monoclinic MgZn2As2 (C2/m) | PBEsol | unit cell volume (Z = 2): 187.4 Å³
RuCu3Al4 (P4/mmm) | HSE06 | unit cell volume: 106.2 Å³ | number of atoms in the cell: 8
orthorhombic NiSO4 (Cmcm) | BEEF-vdW | unit cell volume (24 atoms): 270.7 Å³ | volume per atom: 11.28 Å³
NbReB (Fmmm) | PBEsol | unit cell volume: 293.4 Å³ | number of atoms in the cell: 24
tetragonal Rh2FeAl (I4/mmm) | r²SCAN | unit cell volume: 106.6 Å³ | number of atoms in the cell: 8 | volume per atom: 13.33 Å³
rhombohedral LiHF2 (R-3m) | vdW-DF2 | unit cell volume (hexagonal axes, Z = 3): 107.8 Å³
BaSrLa4Cd2O10 (I422) | r²SCAN | unit cell volume: 582.9 Å³ | number of atoms in the cell: 36
monoclinic MnBiS2 (C2/m) | HSE06 (remark: doubtful) | unit cell volume (8 atoms): 180.4 Å³ | volume per atom: 22.55 Å³
orthorhombic CaSeO4 (Ima2) | r²SCAN | unit cell volume (24 atoms): 374.4 Å³
trigonal CsSrInBr6 (P312) | optB88-vdW (remark: doubtful: it relaxed to a cell whose proportions differ from the given one's by over 8%) | unit cell volume (Z = 1): 371.0 Å³ | volume per atom: 41.22 Å³
TlSbBr6 (C2/m) | PET-MAD-S 1.6 (machine-learned potential) (remark: doubtful: it relaxed to a cell whose proportions differ from the given one's by over 8%) | unit cell volume: 592.2 Å³ | number of formula units Z: 2 | volume per atom: 37.01 Å³
U3RuRh2Sn3 (P-6) | PBEsol | unit cell volume: 180.8 Å³ | number of atoms in the cell: 9 | volume per atom: 20.09 Å³
D03 Fe3Ga | r²SCAN | unit cell volume: 194.0 Å³ | number of atoms in the cell: 16
B2 YCu | PBEsol | unit cell volume (2 atoms): 40.17 Å³
ZrCo4Al8 (I4/mmm) | PW91 | unit cell volume (Z = 2): 360.7 Å³ | volume per atom: 13.87 Å³
PbCu2(AsO4)(OH)3·2H2O (P21/c) | r²SCAN+rVV10 | unit cell volume (Z = 4): 812.0 Å³ | volume per atom: 10.15 Å³